Computed values

MgAgAlSe3 in Cm, uniaxial strain ∥ [010]: -2% by HSE06 hybrid DFT -> computed band gap 1.83 eV
β-tungsten monoboride in Cmcm, uniaxially strained by +1% along [001], zero transverse strain by TM -> computed band gap 0.00 eV; vs lab value: unstrained WB (β, orthorhombic Bf CrB-type, Cmcm): band gap = 0 eV (metallic, no gap)